At the DFT-r2SCAN level, monoclinic Ag8In2Ga (space group C2/m) shows a net magnetic moment of 0.00 μB/formula unit.

According to r2SCAN+U, LiMgNiTeO6 (space group P1) (remark: the magnetic order is undecided) has a total spin moment per formula unit of 1.0 μB.

According to DFT-r2SCAN, CaTa3NbO11 (space group P6322) has a total magnetic moment per formula unit of 0.00 μB.

At the DFT-r2SCAN level, trigonal Ho2O2Se (space group P-3m1) (remark: 4f moments left out) shows a magnetic moment of 0.00 μB/formula unit.

At the HSE06+D3 level, Cs2NaLi4SbTe2 (space group R3m) shows a net moment of 0.00 μB per formula unit.

At the DFT-r2SCAN level, NaMn2S4 (space group P2/m) shows a net magnetic moment per formula unit of 0.03 μB.

According to DFT-r2SCAN, tetragonal Na4OsO5 (space group I4/m) (remark: the magnetic order is undecided) has a net moment of 0.00 μB per formula unit.

At the DFT-HSE06 level, monoclinic NaLiMnBr2Cl2 (space group Pm) (remark: another spin order may be lower) shows a magnetic moment per formula unit of 5.00 μB.

At the DFT-PBE level, ZnCrSe2 (space group I-42d) shows a net moment per formula unit of 4.0 μB.

According to vdW-DF2, inverse Heusler Fe2CoSi has a total magnetic moment of 4.99 μB/formula unit.

At the DFT-r2SCAN level, monoclinic KFeCoAs2 (space group P2_1/m) shows a total magnetic moment of 0.00 μB/formula unit.

At the DFT-r2SCAN level, β-Sr2SiO4 (space group P2_1/c) shows a magnetic moment of 0.00 μB per formula unit.

According to DFT-r2SCAN, monoclinic Ti3N2 (space group C2/m) has a net magnetic moment per formula unit of 0.00 μB.

At the DFT-r2SCAN level, monoclinic Ti4NbC4 (space group C2/m) shows a magnetic moment per formula unit of 0.00 μB.

At the DFT-r2SCAN level, orthorhombic MnP (space group Pnma) shows a net moment of 0.00 μB per formula unit.

According to DFT-r2SCAN, Eu6Pb2NF (space group Fm-3m) has a magnetic moment of 42.02 μB per formula unit.